First-principles data

Formula & Space group & System & Method & Result \\
\hline
ordered LaTe0.75S0.25 & No. 166 & - & r2SCAN+rVV10 & real part of the dielectric function at 633 nm 0.25; ε2 at 633 nm 3.2 \\
21R-CSi & - & point defect V_C, Wyckoff site 3a, x = 0, y = 0, z = 0.13 & r2SCAN with HSE06 band edges & zero-phonon line (ZPL) for hole capture at q = +1 1.72 eV; lattice reorganization energy λ (h⁺ capture, initial q = +1) 0.58 eV; ⟨ħω⟩ (h⁺ capture, initial q = +1) 65 meV; lower limit on the Huang–Rhys factor for hole capture by a center of charge +1 8.9; classical activation barrier to radiationless hole capture at a centre of charge +1 0.56 eV; free-to-bound emission peak (radiative hole capture, initial q = +1) 1.14 eV \\